Calculated properties

Fe(110)/NaCl(110) was studied in r2SCAN+rVV10 (remark: this method failed a lab check: a work of adhesion's change between two substrates), where its reversible work per unit area to separate the interface into two free surfaces equals 0.71 J/m², its interfacial work of adhesion (bounded above by 2γ of the metal) equals 0.71 J/m² and its contact angle θ equals 138 deg. Within r2SCAN+rVV10, Pm-3m HoHg(100) on a Fm-3m LaN(100) substrate (remark: this method failed a lab check: work of separation) is found to have a work per unit area to separate the interface into two free surfaces of 2.50 J/m². P63/mmc Cr2AlC(0001) on R3m Sb2TeSe2(0001) was studied in r2SCAN+rVV10 (remark: this method failed a lab check: work of separation), where its work per unit area to separate the interface into two free surfaces equals 1.85 J/m². P-3m1 TiSe2(0001) on an I-4 Ni3P(110) substrate was studied in r2SCAN+rVV10, where its work per unit area to separate the interface into two free surfaces equals 1.06 J/m², its shortest interfacial contact distance equals 2.31 Å and its work function of TiSe2 minus that of Ni3P equals 0.69 eV. CuZn(110)/BaO-terminated BaTiO3(001) was studied in r2SCAN+rVV10 (remark: this method failed a lab check: a work of adhesion's change between two substrates), where its reversible work per unit area to separate the interface into two free surfaces equals 0.66 J/m², its interfacial work of adhesion (bounded above by 2γ of the metal) equals 0.66 J/m² and its contact angle θ equals 126 deg. Os(0001) on ZrO2(110) (polar orthorhombic hafnia structure) was studied in r2SCAN+rVV10 (remark: this method failed a lab check: a work of adhesion's change between two substrates), where its reversible work per unit area to separate the interface into two free surfaces equals 1.95 J/m², its interfacial work of adhesion (bounded above by 2γ of the metal) equals 1.95 J/m² and its contact angle θ equals 118 deg. TiN(001)/MoB(110) was studied in r2SCAN+rVV10, where its reversible work per unit area to separate the interface into two free surfaces equals 2.28 J/m², its interfacial work of adhesion (bounded above by 2γ of the metal) equals 2.28 J/m², its contact angle θ equals 74 deg and its metal–substrate distance equals 2.04 Å. Immm Ti3B4(001) on a Cmcm CaPtO3(011) substrate was studied in r2SCAN+rVV10 (remark: this method failed a lab check: work of separation), where its work per unit area to separate the interface into two free surfaces equals 5.64 J/m². Im-3m Fe(100) on a R32 Ni3S2(10-11) substrate was studied in r2SCAN+rVV10, where its work per unit area to separate the interface into two free surfaces equals 2.86 J/m², its shortest interfacial contact distance equals 2.21 Å and its work function of Fe minus that of Ni3S2 equals -0.87 eV. Within r2SCAN+rVV10, P42/mnm MgF2(100) on a R-3m LiRhO2(10-14) substrate, lattice match 2 is found to have a work per unit area to separate the interface into two free surfaces of 0.949 J/m², a shortest interfacial contact distance of 1.83 Å and an interfacial dipole of 1.15 eV. Within r2SCAN+rVV10, I4/m Hf5Te4(110) on a Fm-3m TaN(100) substrate is found to have a work per unit area to separate the interface into two free surfaces of 1.31 J/m², a shortest interfacial contact distance of 2.20 Å and a work function of Hf5Te4 minus that of TaN of 0.428 eV. F-43m AlSb(111)B on a P-3m1 BaMg2As2(0001) substrate, lattice match 2 was studied in r2SCAN+rVV10, where its work per unit area to separate the interface into two free surfaces equals 1.08 J/m², its shortest interfacial contact distance equals 2.34 Å and its interfacial dipole equals 0.395 eV. Within r2SCAN+rVV10, Cmc21 Al4CO4(110) on a R-3 ZnTiO3(0001) substrate is found to have a work per unit area to separate the interface into two free surfaces of 1.35 J/m², a shortest interfacial contact distance of 1.84 Å and an interfacial dipole of 0.79 eV. Within r2SCAN+rVV10, F-43m ZnS(110) on an I-42d AgGaS2(101) substrate is found to have a work per unit area to separate the interface into two free surfaces of 0.714 J/m², a shortest interfacial contact distance of 2.33 Å and an interfacial dipole of 0.101 eV. Within r2SCAN+rVV10, F-43m BeS(111)A on P63/mmc MoTe2(0001), fit 2 is found to have a work per unit area to separate the interface into two free surfaces of 0.395 J/m², a shortest interfacial contact distance of 2.92 Å and an interfacial dipole of 0.635 eV. P21/c Pd7Se2(001) on a F-43m GaAs(110) substrate was studied in r2SCAN+rVV10 (remark: this method failed a lab check: work of separation), where its work per unit area to separate the interface into two free surfaces equals 1.65 J/m². Pnma SrRuO3(010) on Pm-3m PrHg(100) was studied in r2SCAN+rVV10, where its work per unit area to separate the interface into two free surfaces equals 5.49 J/m², its shortest interfacial contact distance equals 2.28 Å and its work function of SrRuO3 minus that of PrHg equals 1.56 eV. I41/amd YSi2(001) on a Fm-3m VN(100) substrate was studied in r2SCAN+rVV10, where its work per unit area to separate the interface into two free surfaces equals 1.73 J/m², its shortest interfacial contact distance equals 1.90 Å and its work function of YSi2 minus that of VN equals 0.824 eV. Pm-3m NbIr3(111) on P-3m1 HfS2(0001) was studied in r2SCAN+rVV10 (remark: this method failed a lab check: work of separation), where its work per unit area to separate the interface into two free surfaces equals 1.36 J/m². Within r2SCAN+rVV10, F-43m AlAs(110) on Amm2 BaTiO3(010) is found to have a work per unit area to separate the interface into two free surfaces of 1.62 J/m², a shortest interfacial contact distance of 1.82 Å and an interfacial dipole of 2.15 eV. P6/mmm MgB2(0001) on a P21/m Bi2In4S9(001) substrate was studied in r2SCAN+rVV10 (remark: this method failed a lab check: work of separation), where its work per unit area to separate the interface into two free surfaces equals 1.97 J/m². Within r2SCAN+rVV10, Pm-3m SrHg(100) on Pnma HfSi(110) is found to have a work per unit area to separate the interface into two free surfaces of 1.80 J/m², a shortest interfacial contact distance of 2.66 Å and a work function of SrHg minus that of HfSi of -0.22 eV. P21/c ZrO2(110) on C2/m Sc2Si2O7(110) was studied in r2SCAN+rVV10, where its work per unit area to separate the interface into two free surfaces equals 1.60 J/m², its shortest interfacial contact distance equals 2.06 Å and its interfacial dipole equals -1.16 eV. Within r2SCAN+rVV10, R-3m PdCoO2(01-12) on R32 Ga7Te10(01-12) (remark: this method failed a lab check: work of separation) is found to have a work per unit area to separate the interface into two free surfaces of 0.864 J/m². Within r2SCAN+rVV10, Fm-3m Rb2O(100) on a Fm-3m NaH(100) substrate is found to have a work per unit area to separate the interface into two free surfaces of 0.130 J/m², a shortest interfacial contact distance of 3.07 Å and an interfacial dipole of -0.149 eV. Within r2SCAN+rVV10, Pnma Sb2S3(101) on an I-42d CuGaS2(110) substrate is found to have a work per unit area to separate the interface into two free surfaces of 0.291 J/m², a shortest interfacial contact distance of 2.33 Å and an interfacial dipole of -0.550 eV. Within r2SCAN+rVV10, Fe(110) on LaScO3(100) (orthorhombic perovskite structure) (remark: this method failed a lab check: a work of adhesion's change between two substrates) is found to have a reversible work per unit area to separate the interface into two free surfaces of 1.80 J/m², an interfacial work of adhesion (bounded above by 2γ of the metal) of 1.80 J/m² and a contact angle θ of 111 deg. Pm-3m TmIn3(100) on a Fm-3m RbH(100) substrate was studied in r2SCAN+rVV10 (remark: this method failed a lab check: work of separation), where its work per unit area to separate the interface into two free surfaces equals 0.690 J/m². R-3m SrCN2(01-12) on a P-3m1 CaMg2As2(0001) substrate was studied in r2SCAN+rVV10, where its work per unit area to separate the interface into two free surfaces equals 0.83 J/m², its shortest interfacial contact distance equals 2.14 Å and its interfacial dipole equals -1.58 eV. Within r2SCAN+rVV10, P21/m TiS3(10-1) on F-43m ZnS(110) is found to have a work per unit area to separate the interface into two free surfaces of 0.29 J/m², a shortest interfacial contact distance of 3.17 Å and an interfacial dipole of 0.03 eV. Within r2SCAN+rVV10, P4/mmm MnIr(110) on a Pm-3m YZn(110) substrate is found to have a work per unit area to separate the interface into two free surfaces of 3.65 J/m², a shortest interfacial contact distance of 2.55 Å and a work function of MnIr minus that of YZn of 1.15 eV. R-3c Ga2O3(0001) on P41212 TeO2(101) was studied in r2SCAN+rVV10, where its work per unit area to separate the interface into two free surfaces equals 1.29 J/m², its shortest interfacial contact distance equals 1.89 Å and its interfacial dipole equals 1.11 eV.